{"compound": "tetragonal Cu₃BeTe₄", "space_group": "I4̄2m", "system": "spin-orbit: if heavy", "method": "the Boltzmann equation for a metal (on r2SCAN's electron-phonon coupling, with PBEsol's spin-orbit correction)", "phonon-limited electrical resistivity at 300 K (r2SCAN, including any spin-orbit correction) [μΩ-cm]": 36.58, "lowest principal value of ρ_e-ph at 300 K from r2SCAN with any correction for spin-orbit interaction [μΩ-cm]": 35.11, "resistivity anisotropy ρ_max/ρ_min (r2SCAN, with any spin-orbit correction)": 1.06, "r2SCAN electron mean free path at 300 K, including any spin-orbit correction [nm]": 7.4, "τ_Drude(300 K) [fs]": 12.0, "line resistivity at 8 nm linewidth and 300 K (square cross-section, r2SCAN with any spin-orbit coupling correction) [μΩ-cm]": 67.7}
{"compound": "hexagonal BaZnSn", "space_group": "P6₃/mmc", "method": "r²SCAN", "ε″ (interband, 0.5 eV)": 7.7, "ε″ (interband, 0.75 eV)": 6.8, "ε″ (interband, 1 eV)": 8.7, "ε″ (interband, 1.25 eV)": 24, "ε″ (interband, 1.5 eV)": 25, "ε″ (interband, 2 eV)": 12}
{"compound": "orthorhombic Ti₂TaB", "space_group": "Cmcm", "method": "r²SCAN", "occupation n_3d per Ti atom": 2.8, "occupied Ti 3d band centre relative to E_F [eV]": -1.55, "occupation n_5d per Ta atom": 4.0, "occupied Ta 5d band centre relative to E_F [eV]": -1.82, "occupation n_2p per B atom": 2.8, "occupied B 2p band centre relative to E_F [eV]": -2.55}
{"compound": "Sc2WO6", "space_group": "P42/mnm", "system": "O vacancy, site 4f at 0.29 0.29 0", "method": "r2SCAN with HSE06 band edges", "remark": "further charges may be stable", "number of unpaired electrons per defect of charge +2": 0.00, "number of unpaired electrons per defect of charge +1": 1}
{"compound": "monoclinic K₂LiF₃", "space_group": "C2/c", "method": "r²SCAN", "computed band-gap energy [eV]": 6.61}
{"compound": "trigonal Ag₂InAlO₄", "space_group": "P3̄m1", "system": "substitutional Mg impurity at the Al site (Mg_Al), in equilibrium with the host's decomposition products", "method": "r2SCAN with HSE06 band edges", "remark": "further charges may be stable", "formation energy with the Fermi level at midgap [eV]": -0.38}
{"compound": "CdZnTe₂ (112) [zincblende (110)] covered by YZn (110)", "method": "r2SCAN+rVV10", "shortest interatomic distance across the interface [Å]": 2.57, "dipole-induced potential shift at the interface [eV]": -0.58}
{"compound": "monoclinic SrCa₂ZnF₈", "space_group": "P2/m", "method": "r²SCAN", "formation energy per atom [eV atom⁻¹]": -3.76}
{"compound": "C8H7NO6", "space_group": "P21/m", "method": "r2SCAN+rVV10", "occupation n_2p per C atom": 2.4, "centre of gravity of the occupied C 2p states with respect to the top of the valence band [eV]": -5.39, "occupation n_1s per H atom": 0.6, "centre of gravity of the occupied H 1s states with respect to the top of the valence band [eV]": -6.67, "occupation n_2p per O atom": 4.7, "centre of gravity of the occupied O 2p states with respect to the top of the valence band [eV]": -3.46}
{"compound": "orthorhombic TeF₄ (tellurium tetrafluoride)", "space_group": "P2₁2₁2₁", "system": "(100) surface plane, outermost layer F, subsurface F (out of TeF), F, Te (out of TeF), F and F", "method": "r2SCAN+rVV10", "average surface stress (f_xx + f_yy)/2 (positive in tension) [N/m]": 0.1}
{"compound": "ordered In₀.₈₇₅Ga₀.₁₂₅Se", "system": "neutral vacancy on the In sublattice (V_In) (site 3 of 3) in a sheet, calculated in a cell of 32 atoms", "method": "LDA", "remark": "doubtful", "work function Φ [eV]": 5.77}
{"compound": "monoclinic Ca₄NdO₅", "space_group": "C2/m", "method": "r2SCAN, from the optical spectrum", "plasma frequency ω_p of the free electrons [eV]": 2.95}
{"compound": "CoPO4", "space_group": "Pna21", "method": "r2SCAN+U", "magnetic moment [μB/atom]": 0.00}
{"compound": "Zr3CuZn8", "space_group": "R3m", "method": "r²SCAN", "occupation n_4d per Zr atom": 3.6, "occupied Zr 4d band centre relative to E_F [eV]": -1.85, "occupation n_3d per Cu atom": 9.8, "occupied Cu 3d band centre relative to E_F [eV]": -3.13, "occupation n_3d per Zn atom": 9.9, "occupied Zn 3d band centre relative to E_F [eV]": -7.66}
{"compound": "Os (0001)/matlockite-type LaOCl (001)", "method": "r2SCAN+rVV10 with HSE06 band edges", "Schottky barrier to the conduction band [eV]": 1.91}
{"compound": "tetragonal Zr₂Pt₂GaBi", "space_group": "I4̄2d", "method": "r²SCAN", "remark": "signs depend on the cell's orientation", "bare electronic contribution to r41 [pm/V]": -2.07, "bare electronic contribution to r63 [pm/V]": -2.08}